First-principles data

r2SCAN+rVV10 run on KHgBr2Cl (P21/m) finished: valence-band density-of-states effective mass = 2.4 m_0, VB effective density of states at 300 K = 9.4e+19 per cm³, energy separation ΔE to the next valence band = 0.09 eV
r2SCAN+rVV10 run on CaH3SBr3 (Cm, no. 8) finished: valence-band density-of-states effective mass = 7.7 m_0, VB effective density of states at 300 K = 5.4e+20 per cm³, energy separation ΔE to the next valence band = 0.00 eV